Calculations on Sc on the Y site (ScY) in YSc3O6 in #11 (growth conditions most conducive to defect formation) with r2SCAN with HSE06 band edges (remark: further charges may be stable) yield a formation energy with Fermi level in mid gap of 0.60 eV.
With DFT (LDA), we obtain for BaScP(100) in #129 (10.5 Å thick) a density of states within about 0.2 eV of the Fermi level of 1.133 states/eV per atom.